First-principles data

Compound & Symmetry & Theory & Result \\
\hline
Ce2Pd2Cd & #127 & DFT (r2SCAN) & cell volume V (10 atoms) 238.3 Å³; volume per atom 23.83 Å³ \\
Ca2Pd2Au3 & #12 & DFT (r2SCAN) & cell volume V (14 atoms) 283.3 Å³ \\
PrCd & Pm-3m & DFT (r2SCAN) & cell volume V 58.00 Å³; number of atoms in the cell 2 \\
FeNi5 & #65 & SevenNet-l3i5 (machine-learned potential) & cell volume V (Z = 2) 131.1 Å³ \\
zavaritskite (BiOF) & #129 & DFT (PBEsol) & cell volume V (6 atoms) 85.97 Å³ \\
GeIBr2 & #12 & PET-OMAD-S+D3(BJ) (machine-learned potential) & cell volume V 542.8 Å³; number of formula units Z 4 \\
Lu2Ir2B & #71 & DFT (PBEsol) & cell volume V 168.9 Å³; number of formula units Z 2 \\
Li2Be7Nb2O11 & R3m & DFT (r2SCAN) & cell volume V (hexagonal axes) 520.7 Å³; number of atoms in the cell 66; volume per atom 7.890 Å³ \\